With PBEsol, we obtain for BaInAs [P3m1, #156] a unit-cell volume (Z = 1) of 95.58 Å³ and a volume per atom of 31.86 Å³.
With PBEsol, we obtain for Sr2Pt6Sn [C2/m] a unit-cell volume (Z = 2) of 351.3 Å³.
Calculations on EuAuIn2 [Cmcm] with r2SCAN yield a unit-cell volume of 391.8 Å³, a number of atoms in the cell of 16 and a volume per atom of 24.49 Å³.
With vdW-DF, we obtain for RbPtO6I [P312, #149] a unit-cell volume of 163.3 Å³, a number of atoms in the cell of 9 and a volume per atom of 18.14 Å³.
With r2SCAN+rVV10, we obtain for NaSnP [P63mc, #186] a unit-cell volume of 150.8 Å³ and a number of formula units Z of 2.
Calculations on Hf2MoAl [P4/mmm, #123] with r2SCAN yield a unit-cell volume (4 atoms) of 74.36 Å³.
Calculations on Au4S [P-1, #2] with r2SCAN+rVV10 yield a unit-cell volume (80 atoms) of 1529 Å³.
Calculations on Rh3Zn5 [Cmmm, #65] with PBEsol yield a unit-cell volume (Z = 2) of 212.3 Å³.